First-principles data

compound, space group, method, electron DOS effective mass [m_0], effective density of states in the conduction band at room temperature [cm^-3], energy separation to the next conduction band of the same spin [eV], hole mass [m_0], m_dh* [m_0], effective density of states for holes at room temperature [cm^-3]
Cs₂PbMnBr₆, "P3̄m1, trigonal", r2SCAN+U+rVV10, 1.2, 3.4e+19, 0.12, 2.3, 4.3, 2.2e+20